{"formula": "rhombohedral AlB6P7", "sg": "R3, rhombohedral", "xc": "hybrid DFT (HSE06)", "cell volume V (hexagonal axes, 42 atoms) [Å³]": 531.0}
{"formula": "triclinic ordered Sc0.4In0.2Ga0.4N", "sg": "P1, triclinic", "xc": "PET-OMAD-S (machine-learned potential)", "unit cell volume [Å³]": 108.5, "number of atoms in the cell": 10}
{"formula": "tetragonal CaCu2Si2", "sg": "I4/mmm, tetragonal", "xc": "PET-OMAD-S (machine-learned potential)", "cell volume V [Å³]": 157.1, "number of atoms in the cell": 10}
{"formula": "orthorhombic BaTiO3", "xc": "MACE-MPA-0 (machine-learned potential)", "volume of the conventional unit cell [Å³]": 134.9, "number of atoms in the cell": 10, "volume per atom [Å³]": 13.49}
{"formula": "trigonal YZnAlSi2", "sg": "P3m1, trigonal", "xc": "DFT (r2SCAN)", "volume of the unit cell [Å³]": 99.10, "number of atoms in the cell": 5}
{"formula": "tetragonal FeMoO4Cl", "sg": "P4/nmm, tetragonal", "xc": "r²SCAN+U+rVV10", "unit-cell volume [Å³]": 226.1, "number of formula units Z": 2}
{"formula": "tetragonal Fe2NiAl4", "sg": "I4/mmm, tetragonal", "xc": "DFT (r2SCAN)", "unit cell volume (Z = 2) [Å³]": 189.3, "volume per atom [Å³]": 13.52}
{"formula": "Rb2SBr4I2", "sg": "C2/m", "xc": "optB88-vdW", "unit cell volume [Å³]": 623.9, "number of atoms in the cell": 18, "volume per atom [Å³]": 34.66}
{"formula": "Ho3BiS6", "sg": "Ia-3", "xc": "DFT (r2SCAN)", "volume of the conventional unit cell (Z = 8) [Å³]": 2062}
{"formula": "triclinic Tl4Nb2S11", "sg": "P-1, triclinic", "xc": "r²SCAN+rVV10", "cell volume V (Z = 2) [Å³]": 863.3}
{"formula": "MoRu8", "sg": "I4/mmm", "xc": "DFT (PBEsol)", "conventional cell volume [Å³]": 244.3, "number of formula units Z": 2}
{"formula": "Ca", "sg": "Im-3m", "xc": "DFT (r2SCAN)", "cell volume [Å³]": 86.64, "number of atoms in the cell": 2}